First-principles data

According to r²SCAN, NiCoZr₂ in P-1 has an elastic stiffness constant C12 of 132 GPa, an elastic stiffness constant C13 of 137 GPa, an elastic stiffness constant C22 of 207 GPa, an elastic stiffness constant C23 of 103 GPa and an elastic stiffness constant C33 of 209 GPa. At the r²SCAN level, ordered Hf₀.₂₅Zr₀.₇₅As₀.₅P₀.₅ in P3m1 shows an elastic stiffness constant C11 of 212 GPa, an elastic stiffness constant C12 of 89.4 GPa, an elastic stiffness constant C13 of 97.5 GPa, an elastic stiffness constant C33 of 247 GPa, an elastic stiffness constant C44 of 124 GPa and an elastic stiffness constant C14 of -0.1 GPa. According to r²SCAN+rVV10, LaAgTe2 in P21/c has an elastic stiffness constant C46 of 0.2 GPa. At the r²SCAN+U level, V₃FeO₈ in Cm shows an elastic stiffness constant C46 of -2.5 GPa.